## LiY2C in P-3m1
DFT-r2SCAN results
unit cell volume (Z = 2): 184.9 Å³